Ti₆SiAs [Pm-3, No. 200]; r2SCAN; conventional cell volume (Z = 1): 124.5 Å³
HfTa₃SiB₃O₁₆ [P-4m2, No. 115]; HSE06; conventional cell volume (Z = 1): 222.7 Å³
HfNb [P2₁/m, No. 11]; PET-OMat-S (machine-learned potential); conventional cell volume (Z = 2): 80.91 Å³
MgRuIn [Amm2, No. 38]; HSE06; conventional cell volume (Z = 4): 202.6 Å³
Pd₆Co [C2/m, No. 12]; MACE-MPA-0 (machine-learned potential); conventional cell volume (Z = 2): 208.9 Å³; volume per atom: 14.92 Å³
Tl₂CaPbI₆ [R3, No. 146]; r²SCAN+rVV10; conventional cell volume (hexagonal axes): 1315 Å³; number of atoms in the cell: 30
Y₂LiSn [P4/mmm, No. 123]; PET-OMAD-S (machine-learned potential); conventional cell volume: 97.60 Å³; number of atoms in the cell: 4
stumpflite (PtSb); PET-OMAD-S (machine-learned potential); conventional cell volume: 82.35 Å³; number of formula units Z: 2